Calculated properties

Calculations on orthorhombic Cu2NiSc3 [Cmmm, no. 65] (+3% biaxial strain in the (001) plane) with HSE yield a DOS within ~0.2 eV of EF of 0.508 states/eV per atom and a mean in-plane stress σ∥ (positive = tensile) of 5.031 GPa.
Calculations on 1T-PtSe2 (-0.5% uniaxial strain along [11-20]) with r2SCAN+D3(BJ) yield a DOS within ~0.2 eV of EF of 0.144 states/eV per atom, an energy difference ΔE with respect to the unstrained lattice of 0.176 meV atom⁻¹, a σ_uniaxial (tensile > 0) of -0.628 GPa and a ⟨vF⟩ of 3.396 10⁵ m/s.
Calculations on CrRh [Pmma] with PBEsol+SOC yield a DOS within ~0.2 eV of EF of 1.001 states/eV per atom.
Calculations on tetragonal In2ZnLaMg [I-4m2, no. 119] with HISS+SOC yield a DOS within ~0.2 eV of EF of 0.219 states/eV per atom.
With r²SCAN, we obtain for rhombohedral NbBaAs2 [R-3m, no. 166] (on the lattice of BaNbP2) a DOS within ~0.2 eV of EF of 0.582 states/eV per atom and a ⟨vF⟩ of 3.858 10⁵ m/s.
With GGA-PBEsol, we obtain for the (11-20) surface of AuIn2SnBi [P3m1] (6.8 Å film) a DOS within ~0.2 eV of EF of 0.396 states/eV per atom.
With vdW-DF2, we obtain for trigonal Fe2SrSe6 [P-31m, no. 162] (at 0.5 GPa) (remark: doubtful: the cell's symmetry or starting geometry may have kept it from a lower structure) a DOS within ~0.2 eV of EF of 0.793 states/eV per atom, a spin polarization near the Fermi level of -16.30 % and a maximum local spin moment of 1.705 μB.
Calculations on rhombohedral Cr2Ti3 [R-3m, no. 166] (on the lattice of Ti3Mo2) with BEEF-vdW yield a DOS within ~0.2 eV of EF of 1.078 states/eV per atom.
With AM05, we obtain for Pd2NiSn [Fm-3m] (on the lattice of Pd2AgSn) a DOS within ~0.2 eV of EF of 0.732 states/eV per atom, a ⟨vF⟩ of 4.843 10⁵ m/s and a maximum local spin moment of 0.000 μB.
With GGA-PBEsol, we obtain for tetragonal Ni2PtCoSi4 [I4mm, no. 107] (+1.2% biaxial strain in the (001) plane) a DOS within ~0.2 eV of EF of 0.353 states/eV per atom, an energy difference ΔE with respect to the unstrained lattice of 3.023 meV atom⁻¹ and a mean in-plane stress σ∥ (positive = tensile) of 3.156 GPa.
Calculations on trigonal MoV2O6 [P-31m, no. 162] (on the lattice of Nb2MoO6) with MS-PBEl yield a DOS within ~0.2 eV of EF of 0.307 states/eV per atom, a spin polarization near the Fermi level of 100 % and a maximum local spin moment of 1.560 μB.
Calculations on tetragonal CuAg [P4/mmm, no. 123] with r²SCAN yield a DOS within ~0.2 eV of EF of 0.268 states/eV per atom.
Calculations on orthorhombic MoW2Ta [Immm, no. 71] (at 4 GPa) with TM yield a DOS within ~0.2 eV of EF of 0.381 states/eV per atom and a ⟨vF⟩ of 7.749 10⁵ m/s.
Calculations on tetragonal Pt4MgCa2Ge3 [P-4m2, no. 115] (-3% biaxial strain in the (110) plane) with GGA-PBEsol yield a DOS within ~0.2 eV of EF of 0.456 states/eV per atom and a mean in-plane stress σ∥ (positive = tensile) of -1.386 GPa.
With DFT-LDA, we obtain for tetragonal Pt2RhSc [P4/mmm, no. 123] (+1% uniaxial strain along [100]) a DOS within ~0.2 eV of EF of 0.862 states/eV per atom and a ⟨vF⟩ of 4.141 10⁵ m/s.
With r²SCAN, we obtain for cubic CdO [Fm-3m, no. 225] (-1% biaxial strain in the (001) plane) a DOS within ~0.2 eV of EF of 0.038 states/eV per atom, an energy difference ΔE with respect to the unstrained lattice of 2.007 meV atom⁻¹ and a mean in-plane stress σ∥ (positive = tensile) of -2.433 GPa.
With r²SCAN, we obtain for orthorhombic Pb2Mg2CsAs3 [Pmmm, no. 47] a DOS within ~0.2 eV of EF of 0.104 states/eV per atom.
Calculations on CsCl-type InPd (+1.5% biaxial strain in the (111) plane) with r²SCAN yield a DOS within ~0.2 eV of EF of 0.325 states/eV per atom, a ⟨vF⟩ of 10.81 10⁵ m/s and a mean in-plane stress σ∥ (positive = tensile) of 2.963 GPa.
With PBEsol+SOC, we obtain for orthorhombic Ni3V2 [Cmcm, no. 63] a DOS within ~0.2 eV of EF of 1.083 states/eV per atom, a maximum local spin moment of 0.505 μB and a max. abs. orbital moment on a single atom of 0.011 μB.
With GGA-PBEsol, we obtain for tetragonal Pt2Nb5 [I4/mmm, no. 139] a DOS within ~0.2 eV of EF of 0.914 states/eV per atom, an arithmetic mean of the Voigt and Reuss shear moduli of 54.98 GPa, a polycrystalline Young's modulus (Hill) of 151.6 GPa, an elastic stiffness coefficient c11 of 265.7 GPa, an elastic stiffness coefficient c12 of 193.8 GPa and an elastic stiffness coefficient c13 of 162.5 GPa.
Calculations on orthorhombic Ta2ZrNbSi2 [Fmm2, no. 42] (on the lattice of HfZrTa2Si2) with r²SCAN yield a DOS within ~0.2 eV of EF of 0.602 states/eV per atom, a Drude plasma energy ħω_p averaged over directions of 3.773 eV and an orientation-averaged ρλ product of 14.31 10⁻¹⁶ Ω m².
With r2SCAN+SOC, we obtain for SrCaPd2Sn4Si2 [C2] (on the lattice of SrCaPd2Ga4Si2) a DOS within ~0.2 eV of EF of 0.353 states/eV per atom.
With GGA-PBEsol, we obtain for the (001) surface of epsilon-Ti2N (6.0 Å film) a DOS within ~0.2 eV of EF of 1.097 states/eV per atom.
With DFT-LDA, we obtain for monoclinic Sn3S5Te [Cm, no. 8] (on the lattice of W3S5Te) a DOS within ~0.2 eV of EF of 0.352 states/eV per atom.